crystal; space group; method; remark; electron effective mass [electron masses]
K₂MnH₆; Fm-3m; LDA (VWN); -; 2.72
Pb₃Se₂Cl₂; C2/m; r²SCAN+rVV10; -; 0.29
Na₂CaThF₈; I-4m2; r2SCAN; -; 13.00
RbMg4SbBi2; P4/mmm; PBEsol; doubtful; 0.12
Ba₂Ag₂O₃; C2/m; r²SCAN+D4; -; 0.72
Ag₂NiInF₇; Imma; r²SCAN+U; -; 0.51
RbCaLuF6; P-6; PBEsol; -; 0.52
MnZr2TaO8; C2/m; r²SCAN+U; -; 1.60
Sr₃VAsO₈; R3m; PBEsol; doubtful; 4.89
Mg₃BeZn₂S₆; Cm; r2SCAN; -; 0.27
CsGdMnO₃; Cmcm; r²SCAN+U; -; 0.53
PbBiSbTe₄; P2₁/m; rev-vdW-DF2; -; 0.10
Fr₂NaTlF₆; Fm-3m; r2SCAN; -; 0.72
Li₁₀GeP₂S₁₂; P4₂mc; HSE06; -; 0.46
half-Heusler NbIrGe; F-43m; v2-sregTM; -; 0.25
Ca₃Fe₄Mo₆O₂₄; P-1; r²SCAN+U; -; 8.40